TmZn$_2$ (space group Imma) / r2SCAN (remark: without LO-TO splitting) / top optical phonon: 212 cm⁻¹
Cu$_2$Au$_5$Ga$_2$ (space group C2/m) / r2SCAN / bulk modulus: 123 GPa
Ti$_3$Cu$_2$Zn$_3$ (space group Immm) / r2SCAN / shear modulus: 61.4 GPa / Young's modulus: 158 GPa / Poisson ratio: 0.29 / density: 6.77 g/cm³ / hydrostatic bulk modulus: 125 GPa / universal anisotropy index: 1.3
SrLa$_2$Ta$_2$N$_6$ (space group I4/mmm), conduction electrons / r2SCAN with spin–orbit coupling (remark: The undoped crystal's own electrons and holes change the coefficient by 10 μV/K or more up to 10¹⁹ per cm³ at 600 K and up to 10²⁰ at 900 K, and the second set's often at heavier doping and lower temperature too. Those values hang on the gap, and on giving electrons and holes the same relaxation time. r2SCAN usually makes a gap too narrow. HSE06 gives these bands a gap of 0.84 eV) / Seebeck coefficient at 300 K (doping 1e+18 per cm³): -477 μV/K / Seebeck coefficient at 300 K (doping 1e+19 per cm³): -288 μV/K / Seebeck coefficient at 300 K (doping 1e+20 per cm³): -143 μV/K / Seebeck coefficient at 300 K (doping 1e+21 per cm³): -32 μV/K
TaW$_3$ (space group R$\bar{3}$m) / r2SCAN / calculated band gap: 0.0 eV
CdAl$_2$O$_4$ (cadmium aluminate) (space group Imma) / r2SCAN+rVV10 / hole mass (harmonic mean over directions): 1.133 m_e
Na3Sc2NpS6 (space group C2/m) / r2SCAN shifted to the HSE06 gap / refractive index at 589 nm (nearly perpendicular to the ab plane): 2.32 / refractive index at 589 nm (at 3° from a): 2.93 / refractive index at 589 nm (along b): 3.33
Ca$_2$CdO$_3$ (space group I4/mmm) / GW (G0W0 from HSE06) / calculated band gap: 3.8 eV
alpha-quartz-type gallium arsenate / r2SCAN / electronic permittivity by r2SCAN: 2.91
Tb$_5$O$_4$(SeO$_3$)$_2$Cl$_3$ (space group C2/m) / r2SCAN / bulk modulus: 65 GPa
BaAg$_2$VSeS$_3$ (space group P1) / r2SCAN / elastic constant (C44): 15.4 GPa / elastic constant (C55): 13.9 GPa / elastic constant (C66): 19.1 GPa / elastic constant (C14): 5.5 GPa / elastic constant (C15): -4.4 GPa / elastic constant (C16): -4.7 GPa
copper(I) bromide (110) (F$\bar{4}$3m)/silver indium sulfide (110) (I$\bar{4}$2d) heterojunction / HSE06 (remark: this method missed its lab check) / valence offset (film less substrate): 0.77 eV / conduction offset (film less substrate): 1.49 eV
Ba$_3$Si$_2$As$_4$ (space group C2/c), holes in the valence band / r2SCAN with spin–orbit coupling (remark: The undoped crystal's own electrons and holes change the coefficient by 10 μV/K or more up to 10¹⁹ per cm³ at 900 K, and the second set's often at heavier doping and lower temperature too. Those values hang on the gap, and on giving electrons and holes the same relaxation time. r2SCAN usually makes a gap too narrow. HSE06 gives these bands a gap of 1.32 eV) / Seebeck coefficient at 900 K (doping 1e+18 per cm³): 105 μV/K / Seebeck coefficient at 900 K (doping 1e+19 per cm³): 548 μV/K / Seebeck coefficient at 900 K (doping 1e+20 per cm³): 365 μV/K / Seebeck coefficient at 900 K (doping 1e+21 per cm³): 170 μV/K
KTl2NpBr6 (space group P21/c) / r2SCAN+U / energy above hull: 24 meV/atom / density: 5.17 g/cm³
Zn$_4$BeS$_5$ (space group I$\bar{4}$m2) / r2SCAN+rVV10 / volume: 18 Å³ per atom
Sr$_3$InO (space group Pm$\bar{3}$m) / SevenNet-0 (machine-learned potential) / bulk modulus: 48 GPa
C$_5$H$_7$Cl$_2$NO$_2$ (space group P2$_1$/c) / r2SCAN+rVV10 / energy above hull: 184 meV/atom / cohesive energy: 4.47 eV/atom / density: 1.66 g/cm³
Sr$_3$Mg$_2$Cu$_2$As$_4$ (space group P$\bar{3}$m1), V$_\text{Mg}$, under the most favorable growth conditions for the defect / r2SCAN with HSE06 band edges (remark: further charges may be stable) / formation energy with Fermi level at valence band top (charge 0): 1.12 eV / formation energy with Fermi level at valence band top (charge -1): 1.14 eV / formation energy with Fermi level at valence band top (charge -2): 1.20 eV
Zr$_2$CoGe (010) surface (space group P2$_1$/m), t$_{film}$ = 11.2 Å / MACE-MPA-0 (machine-learned potential) / surface energy: 1.8 J/m²
HfTaCo2H6 (space group Amm2) / r2SCAN / resistivity times mean free path along worst axis: 45.6 ×10⁻¹⁶ Ω m²
Ni$_5$Sn (space group Cmmm), biaxially strained by +3% in the (001) plane / r2SCAN / longest distance from Ni to its first shell of neighbours: 2.695 Å / strain normal to the (001) plane: -4.057 %
ZnBe$_2$Te$_3$ (space group Imm2), temperature: 300 / Boltzmann equation in the hybrid HSE06 / mean lattice thermal conductivity in HSE06 at 300 K: 21.42 W/(m K) / lattice thermal conductivity in its worst direction at 300 K by the Boltzmann equation in HSE06: 18.88 W/(m K) / ratio of the best direction's lattice thermal conductivity to the worst's at 300 K by the Boltzmann equation in HSE06: 1.33 / mean width of the phonons, as a share of their frequency, at 300 K by the Boltzmann equation in HSE06: 0.54 % / share of the lattice thermal conductivity that is tunnelling between modes at 300 K by the Boltzmann equation in HSE06: 0.40 %
Na$_6$CaO$_4$ (space group P6$_3$mc) / r2SCAN / electron density of states mass: 0.42 m_e / effective density of conduction states at 300 K: 6.8e+18 per cm³ / distance to the next conduction band: 2.63 eV / hole mass: 13 m_e / hole density of states mass: 23 m_e / effective density of valence states at 300 K: 2.8e+21 per cm³
Ca$_4$(CN$_2$)N$_2$ (space group Pnma), Na$_\text{Ca}$, multiplicity 4, Wyckoff letter c, fractional position 0.38, 0.25, 0.88 / HSE06 (remark: further charges may be stable) / transition level above valence band (+2/-1): 0.68 eV / transition level below conduction band (+2/-1): 2.11 eV